Calculated properties

* CdHOBr [P6_3mc], +3% biaxial strain in the (0001) plane: HSE06 calculated E_g 2.9 eV
* Mn2PdS4 [Fd-3m]: HSE06 calculated E_g 0.0 eV
* AuAg3CsRbAs2 [Cm]: r2SCAN calculated E_g 0.9 eV
* Ge2Si3C7 [Amm2], at 1 GPa: rev-vdW-DF2 calculated E_g 0.0 eV
* WNpRbO6 [Imma]: HSE06 calculated E_g 2.1 eV
* AgClF2 [P-1]: HSE06 calculated E_g 2.0 eV
* Fe2CeBa2O6 [R-3m]: HSE06 calculated E_g 2.5 eV
* AgGaGeS4 [I-4]: SOGGA calculated E_g 1.9 eV; vs experiment: AgGaGeS4 (Fdd2): band gap 2.8 eV
* NaK3Cs4Br8 [R-3m]: r2SCAN+rVV10 calculated E_g 4.8 eV
* HgClI [P21/m]: HSE06 calculated E_g 2.7 eV
* LaIrBr [P-3m1]: HSE06 calculated E_g 0.0 eV
* ZrCdNa2O4 [P2/c]: DD-RSH-CAM with spin-orbit coupling calculated E_g 5.8 eV